First-principles data

r²SCAN+rVV10 predicts that the NbPd3(101) (I4/mmm)/hafnium disulfide (0001) (P-3m1) interface has a shortest distance across of 2.37 Å and an interface dipole of -1.71 eV.

r²SCAN shifted to the HSE06 gap predicts that Cs2SrP4O12 [I-4] has a refractive index at 589 nm (across c) of 1.56 and a refractive index at 589 nm (along c) of 1.58.

r²SCAN+U predicts that La3WO7 [P21/m] has a hole mass (along b) of 1.6 m_e and a hole mass (along c) of 5.4 m_e.

r²SCAN+rVV10 gives Bi2VTe5 [Pm] a volume of 32 Å³/atom.

r2SCAN predicts that Y10Ge3Sb3 [P-62m] has a states at the Fermi level per eV per atom of its element (Y 4d) of 0.89, a states at the Fermi level per eV per atom of its element (Ge 4s) of 0.005, a states at the Fermi level per eV per atom of its element (Ge 4p) of 0.081, a states at the Fermi level per eV per atom of its element (Sb 5s) of 0.006 and a states at the Fermi level per eV per atom of its element (Sb 5p) of 0.064.

r2SCAN gives the (100) surface of CsNdP4O12 [P21] (ending in O over O and P) (remark: 4f levels left out) a filled surface states above valence top of 0.96 eV and a tensile surface stress averaged over directions of 0.7 N/m.

r²SCAN+rVV10 gives K2UNp2S6 [C2/m] a mean Bader basin volume (K) of 22.0 Å³, a mean Bader basin volume (U) of 20.0 Å³, a mean Bader basin volume (Np) of 21.1 Å³ and a mean Bader basin volume (S) of 34.1 Å³.

rSCAN predicts that Zr2N2O [I4/mmm] has a theoretical band gap of 2.0 eV.

r2SCAN predicts that Ti3Cr8Al [R3m] has a formation energy of 0.1 eV/atom.

r²SCAN+rVV10 gives C16H14N2O4Zn [P-1] a distance to the next valence band of 0.00 eV.

HSE06 gives Ag2BiGaS4 [I-4] a theoretical band gap of 2.3 eV.

r2SCAN predicts that Nb4Fe2Ge [Cmmm] has a largest atomic moment of 2.35 μB, a magnetisation of 0.00 T, a size of the spin polarisation at Fermi level of 0.00 % and a lead of parallel spins over the best other order of -12 meV per magnetic atom.

HSE06 gives In4NP3 [Pmm2] a volume of 23 Å³/atom.

r²SCAN+rVV10 predicts that RaAc2MnS5 [I4/mcm] has a volume of 26 Å³/atom.

r2SCAN predicts that Ti3Rh4Zn [P4/mmm] has a states at the Fermi level of 0.84 per eV per atom.

evGW0@r²SCAN gives Ca2ZnO3 [Immm] a theoretical smallest direct gap of 4.961 eV.

MACE-MPA-0 (machine-learned potential) predicts that Pd3Rh [Pm-3m] has a lowest optical phonon at the zone centre (negative if imaginary) of 131.3 cm⁻¹.

r²SCAN+U predicts that Fe2(OH)3Cl(1 1 0) [C2/m] (top layer a half layer of Fe, then H, from the bulk band edges) has a surface ionization energy of 4.9 eV.

HSE06 + spin-orbit coupling gives holes in α-PbO2-type ZnF2 a highest power factor over relaxation time (300 K) of 52 ×10¹⁰ W/(m K² s), a highest power factor over relaxation time (600 K) of 62 ×10¹⁰ W/(m K² s) and a highest power factor over relaxation time (900 K) of 63 ×10¹⁰ W/(m K² s).

r²SCAN+rVV10 gives C3H2O4 [P41212] a distance to the next valence band of 0.00 eV.

r²SCAN + spin-orbit coupling predicts that electrons as charge carriers in luzonite-type Ga3AlAs4 has a Seebeck coefficient at 600 K (doping 1e+18 per cm³) of -408 μV/K, a Seebeck coefficient at 600 K (doping 1e+19 per cm³) of -246 μV/K and a Seebeck coefficient at 600 K (doping 1e+20 per cm³) of -124 μV/K.

r²SCAN+U gives CaMnSnO4 [Imma] a highest phonon frequency of 662 cm-1, a highest longitudinal phonon frequency at gamma of 662 cm-1, a mean phonon frequency of 324 cm-1, a Debye temperature of the mean phonon frequency of 621 K, a widest phonon gap of 0 cm-1 and a zero point energy of 60.2 meV/atom.

r²SCAN+rVV10 gives Cs2ReI6 [Fm-3m] a field gradient Vzz (Cs) of 0.03 ×10²¹ V/m², a field gradient's asymmetry (Cs) of 0.00, a quadrupole coupling size (Cs) of 0.0025 MHz, a highest NQR line (Cs) of 0.0005 MHz, a field gradient Vzz (I) of 48.9 ×10²¹ V/m² and a field gradient's asymmetry (I) of 0.00.

r2SCAN predicts that CuMg(SeO3)2 [C2/m] (at 600 K) has a frequency below which heat is carried in 100 nm grains (50%) of 75 cm-1 and a frequency below which heat is carried in 100 nm grains (90%) of 267 cm-1.